{"formula": "Sr3InO", "sg": "C2/m", "xc": "r2SCAN+rVV10", "resistivity times mean free path along worst axis [×10⁻¹⁶ Ω m²]": 257, "spin polarisation of current [%]": -6}
{"formula": "Ca3F3N", "sg": "Pm-3m", "xc": "DFT (r2SCAN)", "mean Bader charge (Ca) [e]": 1.54, "mean Bader charge (N) [e]": -2.03, "mean Bader charge (F) [e]": -0.86}
{"formula": "Ga4K2O7", "sg": "P-31m", "xc": "DFT (r2SCAN)", "mean Bader charge (K) [e]": 0.84, "mean Bader charge (Ga) [e]": 1.95, "mean Bader charge (O) [e]": -1.35}
{"formula": "1T-TiSe2", "sg": "P-3m1", "case": "dilute Mn solute", "xc": "r2SCAN+rVV10", "remark": "it replaces Ti", "heat of solution at saturation [eV]": 0.21, "change of volume [Å³ per solute atom]": -2.0, "solute moment [μB]": 3.2}
{"formula": "WReS4", "sg": "Cm", "case": "sheet, 2 layers", "xc": "r2SCAN+D3(BJ)", "cleavage energy [J/m²]": 0.5}
{"formula": "BiBr6K2Li", "sg": "R3", "xc": "HISS", "volume [Å³ per atom]": 33}
{"formula": "AuGa3Ge2Y3", "sg": "P-62m", "xc": "DFT (r2SCAN)", "states at Fermi level with spin-orbit coupling [per eV per atom]": 0.48}
{"formula": "CsDySSe", "sg": "P63mc", "xc": "r2SCAN+rVV10", "shear modulus [GPa]": 27, "Young's modulus [GPa]": 67}
{"formula": "GaGeHSr", "sg": "P3m1", "case": "positive charge carriers (holes)", "xc": "HSE06 with spin–orbit coupling", "highest power factor over relaxation time (with a coefficient of at least 100 microvolt per K, 300 K) [×10¹⁰ W/(m K² s)]": 4.3, "highest power factor over relaxation time (with a coefficient of at least 100 microvolt per K, 600 K) [×10¹⁰ W/(m K² s)]": 20, "highest power factor over relaxation time (with a coefficient of at least 100 microvolt per K, 900 K) [×10¹⁰ W/(m K² s)]": 44}
{"formula": "Mn3P", "sg": "Pm-3m", "xc": "DFT (r2SCAN)", "gain of a non-collinear order over the lowest collinear one [meV per magnetic atom]": 109.2, "gain of a non-collinear order with the crystal held [meV per magnetic atom]": 112.9, "gain of a non-coplanar order over the lowest flat or collinear one [meV per magnetic atom]": 0.0, "gain of the lowest order found, collinear or not, over the try's own [meV per magnetic atom]": 109.2, "lead of the lowest order, collinear or not, over parallel spins [meV per magnetic atom]": 182}
{"formula": "Gd2N4U", "sg": "Pbam", "xc": "DFT (r2SCAN)", "sizes of spin moments (with spin-orbit coupling, Gd) [μB]": 6.85}
{"formula": "F4Mn3O2", "sg": "Pmn21", "xc": "r2SCAN+U", "net moment [μB per atom]": 1.4}
{"formula": "Fe5GaTi4(110) surface", "sg": "P4/mmm", "case": "6.2 Å film", "xc": "r2SCAN+rVV10", "remark": "doubtful", "net moment [μB per atom]": 0.5}
{"formula": "Ag2Au3Ga", "sg": "C2/c", "xc": "DFT (r2SCAN)", "shear modulus [GPa]": 21.0, "Young's modulus [GPa]": 59.6, "Poisson ratio": 0.42, "density [g/cm³]": 14, "hydrostatic bulk modulus [GPa]": 119, "universal anisotropy index": 1.4}
{"formula": "Ba24MnMo7O48", "sg": "P1", "xc": "DFT (r2SCAN)", "remark": "the magnetic order is undecided", "net moment [μB per atom]": 0.0}
{"formula": "Au3Se4V", "sg": "P-43m", "case": "+1.5% biaxial strain in the (110) plane, other dimensions held", "xc": "PET-MAD-S 1.6 (machine-learned potential)", "lowest optical phonon at the zone centre (negative if imaginary) [cm⁻¹]": 17.74}